Simulation summary

r²SCAN+rVV10 run on CmHCl2 in R3m, at T = 600 K finished: lattice heat conductivity = 3.9 W/(m·K), κ_lat without phonon-isotope scattering = 3.9 W/(m·K), lattice thermal conductivity at a grain size of 100 nm = 2.9 W/(m·K), lattice component of thermal diffusivity = 2.2 mm²/s, CV per unit volume = 1.78 MJ/(m³ K), anharmonic phonon linewidth as a percentage of phonon frequency (weighted by heat capacity) = 4.1
r²SCAN+U shifted to the HSE06 gap run on CoK2O2 in P21/c finished: direct optical absorption onset E_onset at 1 μm⁻¹ = 3.79 eV, calculated onset–gap separation (E_onset − E_gap) = 0.14 eV, direct optical absorption onset E_onset at 10 μm⁻¹ = 4.14 eV, direct absorption coefficient at 589 nm = 0.00 per μm, ideal PCE at 0.5 μm absorber thickness (direct transitions only) = 0.4 %
r²SCAN+rVV10 and r²SCAN run on K3MoOS4H in Pmn21 finished: piezoelectric stress coefficient e33 maximized over crystal orientation = 0.11 C m⁻², largest longitudinal piezoelectric modulus d = 3.1 pC/N, largest shear piezoelectric modulus d = 6.0 pC/N, abs(dh) = 3.0 pC/N, effective g33 along the optimum direction = 58.3 mV m/N, highest thickness coupling coefficient k_t² = 0.5 %
LDA run on Ga2Cu2ScMg in P-3m1 (remark: doubtful: it includes the strain energy of another functional's geometry) finished: ΔEf = -0.4 eV per atom